DFT results

| Compound | Symmetry | System | Method | Remark | Highest zone-center phonon [cm⁻¹] | measured |
|---|---|---|---|---|---|---|
| MgV₅ | Cmmm, orthorhombic | constrained to the V₅Al lattice | GGA-PBEsol | without LO-TO splitting | 419 | - |
| H₅NCl₂ | Imm2, orthorhombic | 4 GPa | HSE06+D3 | without LO-TO splitting | 3312 | - |
| Co3FeO8 | Cc | - | r2SCAN+U | without LO-TO splitting | 683 | - |
| α-magnesium | - | (0001) in-plane biaxial strain of +1% | PET-OMat-S (machine-learned potential) | without LO-TO splitting | 246 | unstrained Mg (hcp, P63/mmc): highest zone-centre phonon = 241 cm⁻¹ (290 K, Γ3+ mode, from force-constant fit to measured phonon data) |
| Bi₄Sb₂S₃ | P3̄m1, trigonal | (0001) in-plane biaxial strain of +2.25% | PET-OMat-S+D3(BJ) (machine-learned potential) | without LO-TO splitting | 205 | - |
| MgNiSc | P6̄2m, hexagonal | - | GGA-PBEsol | without LO-TO splitting | 331 | - |
| Al₄CuAg₂Ir | P3m1, trigonal | - | GGA-PBEsol | without LO-TO splitting | 378 | - |
| K₂Co(SeO₄)₂·2H₂O | P1̄, triclinic | - | r2SCAN+U | without LO-TO splitting | 3565 | - |
| Hf₃Ca₂O₈ | C2/m, monoclinic | - | r²SCAN | without LO-TO splitting | 660 | - |
| BiNa₂SbO₄ | C2, monoclinic | - | r²SCAN | without LO-TO splitting | 600 | - |
| Zn₂SnCdO₄ | Imm2, orthorhombic | - | SevenNet-0+D3(BJ) (machine-learned potential) | without LO-TO splitting | 525 | - |
| NbHfO₄ | I4₁md, tetragonal | - | PBEsol+U | without LO-TO splitting | 786 | - |
| CuPdLa₂Ge₂ | P6̄m2, hexagonal | - | PET-OMat-S (machine-learned potential) | without LO-TO splitting | 211 | - |
| cobalt digermanide | Fm3̄m, cubic | - | optB88-vdW | without LO-TO splitting | 201 | - |
| Zn₄Cd₄S₇Se | P3m1, trigonal | - | PET-OMat-S (machine-learned potential) | without LO-TO splitting | 319 | - |
| CdBaAsH | P4/nmm, tetragonal | constrained to the BaMgAsH lattice | GGA-PBEsol | without LO-TO splitting | 782 | - |